Calculated properties

Within r²SCAN, Ba2RhIr (Amm2) is found to have an energy above hull of 33 meV/atom, a cohesive energy of 4.40 eV/atom, a states at Fermi level of 0.51 per eV per atom, an unenhanced Sommerfeld coefficient of 4.76 mJ/(mol K²), a density of 7.71 g/cm³ and a formation energy with spin-orbit coupling of -0.234 eV/atom.
Within r²SCAN, Ni2Pd5 (I4/mmm) is found to have an energy above hull of 27 meV/atom, a cohesive energy of 4.25 eV/atom, a states at Fermi level of 1.09 per eV per atom, an unenhanced Sommerfeld coefficient of 17.92 mJ/(mol K²) and a density of 11.21 g/cm³.
Within r²SCAN, Rh5Zr3Si2 (P4/mbm) is found to have an energy above hull of 79 meV/atom, a cohesive energy of 6.32 eV/atom, a states at Fermi level of 0.60 per eV per atom, an unenhanced Sommerfeld coefficient of 14.2 mJ/(mol K²) and a density of 8.81 g/cm³.
Within r²SCAN, Sr6Ag2In (Immm) is found to have an energy above hull of 27 meV/atom, a cohesive energy of 2.36 eV/atom, a states at Fermi level of 0.69 per eV per atom, an unenhanced Sommerfeld coefficient of 14.58 mJ/(mol K²) and a density of 4.11 g/cm³.
SrS2 (Immm) was studied in PBEsol, where its lowest optical phonon at the zone centre (negative if imaginary) equals 114.8 cm⁻¹, its mean linear thermal expansion coefficient at 300 K equals 15.10 10⁻⁶/K, its mean Grüneisen parameter at 300 K equals 1.314, its heat capacity at constant pressure at 300 K equals 70.89 J/(mol K) and its entropy at 298.15 K equals 108.27 J/(mol K).
Within r²SCAN+rVV10, CrFeTe4 (P2/m) is found to have an energy above hull of 32 meV/atom, a cohesive energy of 3.33 eV/atom, a states at Fermi level of 0.40 per eV per atom, an unenhanced Sommerfeld coefficient of 5.64 mJ/(mol K²), a density of 6.71 g/cm³ and a formation energy with spin-orbit coupling of -0.215 eV/atom.
Within r²SCAN, harmonic, Zn5Ir (P3m1) (element: Zn) is found to have a ratio of the lowest phonon gap's upper edge to its lower (1 if there is no gap) by r2SCAN of 1, a zero-point energy by r2SCAN of 25.2 meV per atom, a vibrational entropy at 298 K by r2SCAN of 230.4 J/(mol K), a mean frequency of Zn's vibrations by r2SCAN of 140 cm⁻¹, a mean force constant of Zn by r2SCAN of 88 N/m and a root-mean-square displacement of Zn along one axis at 0 K by r2SCAN of 0.0475 Å.
Ga2PtTi3 (P4/mmm) was studied in r²SCAN, where its energy above hull equals 19 meV/atom, its cohesive energy equals 4.92 eV/atom, its states at Fermi level equals 0.46 per eV per atom, its unenhanced Sommerfeld coefficient equals 6.48 mJ/(mol K²), its density equals 8.54 g/cm³ and its formation energy with spin-orbit coupling equals -0.681 eV/atom.
Within r²SCAN+rVV10, SnGaBa2Se5 (Cmc21) is found to have an energy above hull of 49 meV/atom, a cohesive energy of 4.12 eV/atom, a states at Fermi level of 0.30 per eV per atom, an unenhanced Sommerfeld coefficient of 6.30 mJ/(mol K²), a density of 5.50 g/cm³ and a formation energy with spin-orbit coupling of -1.402 eV/atom.
Ni3Co2 (I4/mmm) was studied in PBEsol+DMFT, where its electronic heat capacity coefficient γ equals 114.55 mJ/(mol K²).
Within r²SCAN, CrNi3Sb4 (P-3m1) is found to have an energy above hull of 21 meV/atom, a cohesive energy of 3.66 eV/atom, a states at Fermi level of 0.45 per eV per atom, an unenhanced Sommerfeld coefficient of 8.48 mJ/(mol K²), a density of 8.19 g/cm³ and a formation energy with spin-orbit coupling of -0.202 eV/atom.
Mn12U2P7 (P-6) was studied in r²SCAN, where its energy above hull equals 0.0 meV/atom, its cohesive energy equals 4.17 eV/atom, its states at Fermi level equals 0.70 per eV per atom, its unenhanced Sommerfeld coefficient equals 34.4 mJ/(mol K²), its density equals 7.63 g/cm³ and its formation energy with spin-orbit coupling equals -0.683 eV/atom.
Ga5PdSc3 (P-62m) was studied in r²SCAN, where its energy above hull equals 0.0 meV/atom, its cohesive energy equals 4.17 eV/atom, its states at Fermi level equals 0.26 per eV per atom, its unenhanced Sommerfeld coefficient equals 5.58 mJ/(mol K²) and its density equals 6.27 g/cm³.
Ga8Ir3Sr3 (Immm) was studied in r²SCAN, where its energy above hull equals 118 meV/atom, its cohesive energy equals 4.04 eV/atom, its states at Fermi level equals 0.45 per eV per atom, its unenhanced Sommerfeld coefficient equals 14.8 mJ/(mol K²), its density equals 8.39 g/cm³ and its formation energy with spin-orbit coupling equals -0.496 eV/atom.
Ga2PdLa8 (C2/m) was studied in r²SCAN, where its energy above hull equals 29 meV/atom, its cohesive energy equals 4.16 eV/atom, its states at Fermi level equals 0.76 per eV per atom, its unenhanced Sommerfeld coefficient equals 19.6 mJ/(mol K²) and its density equals 6.68 g/cm³.
Co3Mn2Cr (Cmmm) was studied in r²SCAN, where its energy above hull equals 107 meV/atom, its cohesive energy equals 4.05 eV/atom, its states at Fermi level equals 0.54 per eV per atom, its unenhanced Sommerfeld coefficient equals 7.68 mJ/(mol K²) and its density equals 8.14 g/cm³.
Within r²SCAN, Zn12Au7Sc2 (P-3) is found to have an energy above hull of 39 meV/atom, a cohesive energy of 2.69 eV/atom, a states at Fermi level of 0.34 per eV per atom, an unenhanced Sommerfeld coefficient of 16.8 mJ/(mol K²), a density of 10.77 g/cm³ and a formation energy with spin-orbit coupling of -0.338 eV/atom.
Within r²SCAN, Ag4SeF2 (Fdd2) is found to have an energy above hull of 16 meV/atom, a cohesive energy of 2.99 eV/atom, a states at Fermi level of 0.009 per eV per atom, an unenhanced Sommerfeld coefficient of 0.14 mJ/(mol K²) and a density of 7.27 g/cm³.
Within r²SCAN, Ga2InMg2 (P4/mbm) is found to have an energy above hull of 66 meV/atom, a cohesive energy of 2.39 eV/atom, a states at Fermi level of 0.34 per eV per atom, an unenhanced Sommerfeld coefficient of 4.05 mJ/(mol K²) and a density of 4.99 g/cm³.
PdCu2Si (Cmcm) was studied in r²SCAN, where its energy above hull equals 74 meV/atom, its cohesive energy equals 4.37 eV/atom, its states at Fermi level equals 0.26 per eV per atom, its unenhanced Sommerfeld coefficient equals 2.40 mJ/(mol K²) and its density equals 8.53 g/cm³.
GeIrSe4 (C2/m) was studied in r²SCAN+rVV10, where its energy above hull equals 70 meV/atom, its cohesive energy equals 4.05 eV/atom, its states at Fermi level equals 0.78 per eV per atom, its unenhanced Sommerfeld coefficient equals 11.04 mJ/(mol K²), its density equals 7.41 g/cm³ and its formation energy with spin-orbit coupling equals -0.310 eV/atom.
Zn8Mg3Ba3 (Immm) was studied in r²SCAN, where its energy above hull equals 53 meV/atom, its cohesive energy equals 1.80 eV/atom, its states at Fermi level equals 0.47 per eV per atom, its unenhanced Sommerfeld coefficient equals 15.4 mJ/(mol K²) and its density equals 5.03 g/cm³.
Within r²SCAN, ordered Cd0.5Zn0.5O (P-4m2) is found to have an isochoric heat capacity (50 K) of 11.2 J/(mol K), an isochoric heat capacity (100 K) of 20.8 J/(mol K), an isochoric heat capacity (200 K) of 34.4 J/(mol K), an isochoric heat capacity (298 K) of 41.2 J/(mol K), an isochoric heat capacity (600 K) of 47.4 J/(mol K) and an isochoric heat capacity (1000 K) of 49.0 J/(mol K).
Within r²SCAN, Zn2Rh4TiGe (P4/mmm) is found to have an energy above hull of 0.0 meV/atom, a cohesive energy of 4.87 eV/atom, a states at Fermi level of 0.26 per eV per atom, an unenhanced Sommerfeld coefficient of 4.96 mJ/(mol K²) and a density of 10.12 g/cm³.